DFT results

r²SCAN+rVV10 run on SnInAuSe3 [Cmcm] finished: electron effective mass along [100] = 0.30 m_0, electron effective mass me* along the c direction = 0.37 m_0, me*[010] = 0.56 m_0
r²SCAN run on Ca2LaAg [Cmcm] finished: E_coh per atom = 2.86 eV per atom, mass density = 3.96 g/cm3
r²SCAN run on (110) Sc6CuN4 surface [I4/mmm] finished: surface formation energy = 1.23 J/m2
HSE06 run on SnSc2CaO6 [R3], keeping the CaY2SnO6 lattice finished: calculated band-gap energy = 4.67 eV
r²SCAN+rVV10 run on BiMgBa2As [Cmc21], at a temperature of 300 K finished: median phonon mean free path for heat conduction = 27 nm, median vg (heat carriers) = 1.5 km s⁻¹, median lifetime of heat-carrying phonons = 17 ps
r²SCAN run on cubic Laves phase Fe2Yb [Fd-3m] finished: bulk modulus B = 71 GPa
r²SCAN+rVV10 run on RhBa2N [I-42d] finished: average Bader volume of Ba = 37.2 Å³, average Bader volume of Rh = 30.6 Å³, average Bader volume of N = 13.5 Å³
r²SCAN run on NiAs-type iron monoantimonide finished: mass density = 7.99 g/cm3; vs experiment: density 8.05 g/cm³ (hexagonal, X-ray diffraction)